Calculated properties

compound, symmetry, expt., method, result
C2H8CuMoN2O4, "P21/c, monoclinic", -, r2SCAN+rVV10, number of 2p electrons per nitrogen atom in filled states 4.1; N 2p-band center vs. VBM (occupied states) -5.81 eV; number of 1s electrons per hydrogen atom in filled states 0.6; H 1s-band center vs. VBM (occupied states) -6.24 eV; number of 3d electrons per copper atom in filled states 9.2; Cu 3d-band center vs. VBM (occupied states) -1.94 eV
Sc16MnAl47, I4/mmm, -, GGA-PBEsol, net magnetization 0.00 Bohr magnetons per atom
La4Sb2O, "P21/m, monoclinic", -, r2SCAN+rVV10, N(EF) including spin-orbit coupling 0.59 per eV per atom
alpha-SnS, "Pnma, orthorhombic", formation enthalpy = -100 kJ/mol (298 K), revPBE, formation enthalpy -0.40 eV/atom